{"formula": "BaCuGaP2", "sg": "C2/m, No. 12", "xc": "r2SCAN", "Cu quadrupolar coupling constant CQ (absolute value) [MHz]": 12.6, "highest nuclear quadrupole resonance frequency of copper [MHz]": 6.33, "principal EFG component Vzz at the Ga site [×10²¹ V/m²]": 2.83, "EFG asymmetry (Ga)": 0.65, "Ga quadrupolar coupling constant CQ (absolute value) [MHz]": 11.7, "highest nuclear quadrupole resonance frequency of gallium [MHz]": 6.25}
{"formula": "TlAgS", "sg": "Pnma", "xc": "r2SCAN", "S quadrupolar coupling constant CQ (absolute value) [MHz]": 8.66, "highest nuclear quadrupole resonance frequency of sulfur [MHz]": 4.39}